First-principles data

AcThSi4 (space group P6/mmm) by r2SCAN+rVV10 → unit cell volume (Z = 1) 130.6 Å³
Sr2ScPt4Al3 (space group P-4m2) by r²SCAN → unit cell volume (10 atoms) 205.2 Å³
CaIrCoSi2 (space group I-4m2) by LDA → unit-cell volume (Z = 2) 152.7 Å³, volume per atom 15.27 Å³
FeCo2 (space group P-6m2) by EAM (force field) → volume of the unit cell (6 atoms) 67.28 Å³
Cd2Mg3ZnTe6 (space group P1) by vdW-DF-cx → volume of the conventional unit cell (Z = 1) 403.3 Å³, volume per atom 33.61 Å³
CdAl4O7 (space group C2/c) by r2SCAN+D4 → volume of the unit cell 579.5 Å³, number of atoms in the cell 48
YGeTaO6 (space group P312) by PBE → conventional cell volume 112.4 Å³, number of atoms in the cell 9
Cs4Pb3Sn (space group P-43n) by r²SCAN → unit cell volume (64 atoms) 3265 Å³